Computed values

BiCu2O2(PO4) in Pnma by r²SCAN → gap slope with pressure 5.3 meV/GPa, calculated gap slope with log volume -0.56 eV, calculated least direct gap slope with log volume -0.49 eV, log moment slope with log volume 0.00, hydrostatic bulk modulus 105 GPa
orthorhombic Ti2Nb3Zn3 in Pmmm, orthorhombic by r²SCAN → log moment slope with log volume 13.4, hydrostatic bulk modulus 139 GPa
tetragonal La2FeRuSi2 in P-4m2, tetragonal by r²SCAN → field gradient Vzz (Ru) 4.08 ×10²¹ V/m², field gradient's asymmetry (Ru) 0.00, quadrupole coupling size (Ru) 45.3 MHz, highest NQR line (Ru) 13.6 MHz, field gradient Vzz (Si) -0.45 ×10²¹ V/m², field gradient's asymmetry (Si) 0.43
rhombohedral SrPtCuZn in R3m, rhombohedral by HSE → calculated band gap 0.00 eV
GaAlSb2 in R3m by HSE06+D3 (remark: without LO-TO splitting) → top optical phonon 341 cm⁻¹
monoclinic SrBiSb in P21/m, monoclinic by r2SCAN+rVV10 → width of hyperbolic range 0.00 eV, mean interband ε2 from 800 to 2500 nm 32
tetragonal Li8N2Se in I41md, tetragonal, Fe_Li defect, site 4a at 0 0 0.42 by DD-RSH-CAM → transition level above valence band (+2/+1) 1.49 eV, transition level below conduction band (+2/+1) 2.25 eV, transition level above valence band (+1/0) 2.68 eV, transition level below conduction band (+1/0) 1.06 eV
hexagonal AgBiSeS in P63mc, hexagonal by r2SCAN+rVV10 → mean Bader charge (Ag) 0.37 e, mean Bader charge (Bi) 1.27 e, mean Bader charge (Se) -0.78 e, mean Bader charge (S) -0.87 e
B4 zinc oxide, nearest-neighbor Va_O–H_i pair by HSE → metastable transition level above valence band (+3/+2) 1.59 eV, metastable transition level below conduction band (+3/+2) 0.94 eV
hexagonal MoSeS (molybdenum sulfide selenide) in P-6m2, hexagonal, Va_S^0 defect, S-rich by r2SCAN+rVV10 → defect formation energy 3.36 eV
GaAl6NAs6 in Cm, +2.4% uniaxial strain along [100], other dimensions held by GLLB-SC → calculated band gap 1.07 eV
Sr0.25Ca0.75WO4 in I41/a, tetragonal, chemically disordered alloy by r²SCAN → volume 13.4 Å³ per atom